First-principles data

At the PBEsol, harmonic level, LiSbTeO6 in P312 (element: Li) shows a ratio of the lowest phonon gap's upper edge to its lower (1 if there is no gap) by PBEsol of 1.22, a zero-point energy by PBEsol of 70.1 meV per atom, a vibrational entropy at 298 K by PBEsol of 171.0 J/(mol K), a harmonic heat capacity at 298 K by PBEsol of 166.5 J/(mol K), a mean frequency of Li's vibrations by PBEsol of 165 cm⁻¹ and a root-mean-square displacement of Li along one axis at 298 K by PBEsol of 0.229 Å.

At the a learned potential, quasi-harmonic to first order, at constant pressure, on a structure that the potential relaxed and DFT didn't level, Pd2TbSiP in I4mm shows a heat capacity at constant pressure at 300 K by a learned potential of 117.5 J/(mol K).

At the PBEsol level, Mo2NbB6 in R-3m shows a mean linear thermal expansion coefficient at 300 K of 6.369 10⁻⁶/K, a mean Grüneisen parameter at 300 K of 1.856, a heat capacity at constant pressure at 300 K of 152.55 J/(mol K) and an entropy at 298.15 K of 135.27 J/(mol K).

According to PET-OMAD-S (machine-learned potential), zircon-type ScPO4 has an entropy at 298.15 K of 84.78 J/(mol K).

At the PBEsol level, NiCuAl in P3m1 shows a lowest optical phonon at the zone centre (negative if imaginary) of 110.5 cm⁻¹, a mean linear thermal expansion coefficient at 300 K of 14.62 10⁻⁶/K, a thermal expansion coefficient across the c axis at 300 K of 18.05 10⁻⁶/K, a thermal expansion coefficient along the c axis at 300 K of 7.757 10⁻⁶/K, a mean Grüneisen parameter at 300 K of 2.061 and a heat capacity at constant pressure at 300 K of 71.22 J/(mol K).

According to PBEsol, rock-salt ZrC has a mean linear thermal expansion coefficient at 300 K of 5.453 10⁻⁶/K, a mean Grüneisen parameter at 300 K of 1.583, a heat capacity at constant pressure at 300 K of 37.88 J/(mol K) and an entropy at 298.15 K of 32.68 J/(mol K). In experiments on ZrC (Fm-3m), the linear thermal expansion coefficient is 6.73 10⁻⁶/K (293 to 1373 K), the heat capacity is 38 J/(mol K) and the standard entropy is 33.3 J/(mol K) (cubic, 298 K).

According to PET-OMAD-S (machine-learned potential), fcc Ca in Fm-3m (P = 6 GPa) has a mean linear thermal expansion coefficient at 300 K of 13.44 10⁻⁶/K, a mean Grüneisen parameter at 300 K of 1.116, a heat capacity at constant pressure at 300 K of 24.13 J/(mol K) and an entropy at 298.15 K of 35.44 J/(mol K). When Ca (Fm-3m) at ambient pressure is measured, the linear thermal expansion coefficient is 22.7 10⁻⁶/K (273 to 573 K), the Grüneisen parameter is 1.16, the heat capacity is 26 J/(mol K) (298 K) and the standard entropy is 42 J/(mol K) (298 K).

According to PET-OMAD-S (machine-learned potential), A15 V3Ge in Pm-3n has a lowest optical phonon at the zone centre (negative if imaginary) of 136.5 cm⁻¹, a mean linear thermal expansion coefficient at 300 K of 10.24 10⁻⁶/K, a mean Grüneisen parameter at 300 K of 1.821, a heat capacity at constant pressure at 300 K of 93.60 J/(mol K) and an entropy at 298.15 K of 110.84 J/(mol K). Measurements on it find a standard entropy of 114.4 J/(mol K) (cubic, 298 K).